Calculated properties

formula & space group & functional & absorption of a small sphere in water (400 to 700 nm) [μm²/μm³] & absorption of a small sphere in water (700 to 1350 nm) [μm²/μm³] \\
\hline
tetragonal Sr$_{3}$ScIn$_{12}$ & P4/mmm, tetragonal & r2SCAN meta-GGA & 14 & 2.4 \\
tetragonal RhAu$_{2}$Zn & P4/mmm, tetragonal & r2SCAN meta-GGA & 16 & 6.0 \\
hexagonal Zr$_{3}$Ti$_{4}$ & P6$_{3}$/m, hexagonal & r2SCAN meta-GGA & 13 & 3.8 \\
monoclinic AgCuSe & C2/m, monoclinic & r2SCAN meta-GGA & 9.3 & 2.7 \\
Ti2Pd3 & Cmcm & r2SCAN meta-GGA & 11 & 6.5 \\
tetragonal CaIrSn & P4/nmm, tetragonal & r2SCAN+rVV10 & 17 & 4.9 \\
orthorhombic La$_{3}$Sb$_{2}$Se & Immm, orthorhombic & r2SCAN+rVV10 & 11 & 8.3 \\
monoclinic Sr$_{3}$Cu$_{4}$Al$_{2}$ & C2/m, monoclinic & r2SCAN meta-GGA & 35 & 4.9 \\
orthorhombic V$_{2}$MnGa & Immm, orthorhombic & r2SCAN meta-GGA & 9.4 & 3.8 \\
ZrNiSb & P-6m2 & r2SCAN meta-GGA & 13 & 5.7 \\
cubic TiVWAl & F$\bar{4}$3m, cubic & r2SCAN meta-GGA & 10 & 3.6 \\
cubic CoPt$_{6}$Cu & Fm$\bar{3}$m, cubic & r2SCAN meta-GGA & 13 & 2.3 \\
cubic RuIrZnGa & F$\bar{4}$3m, cubic & r2SCAN meta-GGA & 22 & 6.2 \\
orthorhombic Hf$_{3}$GeAs$_{2}$ & Immm, orthorhombic & r2SCAN meta-GGA & 12 & 11 \\
ErNiSi3 & Cmmm & r2SCAN meta-GGA & 12 & 5.5 \\
Ba2Cu6GaAl & R-3m & r2SCAN meta-GGA & 27 & 4.4 \\